At the r2SCAN+rVV10 level, Pmc21 AlInN2(100) [wurtzite (11-20)] on P-4m2 AlInAs2(112) [zincblende (110)] shows a work of separation of 1.40 J/m², a shortest distance across of 1.86 Å and an interface dipole of -0.50 eV. In the lab, V (Im-3m) shows a longitudinal speed of sound of 6023 m/s (293 K), a transverse speed of sound of 2780 m/s (bcc) and a Debye temperature of 399 K. According to LAK, bcc V has a longitudinal speed of sound of 6.09 km/s, a transverse speed of sound of 3.24 km/s and a Debye temperature of 441 K. According to DFT-r2SCAN, CaTcO3 (space group Pnma) has an energy above hull of 0.0 meV/atom, a cohesive energy of 5.81 eV/atom and a density of 5.33 g/cm³. According to DFT-r2SCAN, SmBS3 (space group Pna21, orthorhombic) has an electron Frohlich coupling of 2.69, an electron polaron binding of 83 meV, an electron polaron mass of 3.4 m_e and a mean longitudinal polar phonon of 30 meV. At the DFT-r2SCAN level, the (11-20) surface of MgCdHg2Te4 (space group R3m) (6.9 Å film) shows a surface electron affinity of 3.8 eV. At the r2SCAN+rVV10 level, AuRbPSeS2 (space group C2/m, monoclinic) shows a band centre from the valence band top (filled shells, Se 4p) of -1.62 eV, an electrons per atom (filled shells, S 3p) of 4.6 and a band centre from the valence band top (filled shells, S 3p) of -3.11 eV. According to DFT-r2SCAN, Ag3Pd2 (space group P4/mmm, tetragonal) has an interband ε2 (0.5 eV) of 12, an interband ε2 (0.75 eV) of 27, an interband ε2 (1 eV) of 29, an interband ε2 (1.25 eV) of 26, an interband ε2 (1.5 eV) of 19 and an interband ε2 (2 eV) of 15. At the r2SCAN+D3(BJ) level, CeNF (space group R-3m, rhombohedral) shows a calculated smallest direct gap of 1.205 eV. At the DFT-r2SCAN level, IrSc3O (space group R-3c, rhombohedral) shows a colour CIELAB (L*) of 67, a colour CIELAB (a*) of -1, a colour CIELAB (b*) of -5 and a colour CIELAB (C*) of 5. According to DFT-HSE06, Dy2W3O12 (space group C2/c) (remark: 4f levels left out) has a calculated band gap of 5.2 eV. According to DFT-r2SCAN, the GaMnSe3 (001) surface (space group Pnma, orthorhombic) (outermost layer Se, subsurface Se and Mn) has a work function of 5.3 eV. According to DFT-r2SCAN, IrCo2 (space group P-3m1, trigonal) has a bulk modulus of 261 GPa.